{"formula": "InBi3", "sg": "Im-3m", "xc": "DFT-r2SCAN", "net moment [μB/formula unit]": 0.00}